Calculated properties

r²SCAN run on GeNb₂ (I4/mcm), Zr-on-Nb substitution (ZrNb), substituted fraction x = 1/16 finished: ΔE_sub = -0.53 eV
r²SCAN run on Zr3Pd4Ge4 (Immm) finished: elastic shear modulus = 74.5 GPa, modulus of elasticity = 193 GPa, Poisson's ratio σ = 0.30, ρ_calc = 8.77 g/cc, hydrostatic bulk modulus = 160 GPa, universal anisotropy index A^U = 0.12